r2SCAN+rVV10 predicts that the fcc Rh(111)/tetragonal Nb5Ge3(110) interface has an ideal work of separation of 4.87 J/m², a shortest distance across the interface of 2.40 angstrom and a work function difference (Rh minus Nb5Ge3) of 1.34 eV.
r2SCAN+rVV10 gives the hexagonal ScB2(10-11)/cubic CoSi2(110) interface an ideal work of separation of 3.35 J/m², a shortest distance across the interface of 1.95 angstrom and a work function difference (ScB2 minus CoSi2) of -1.17 eV.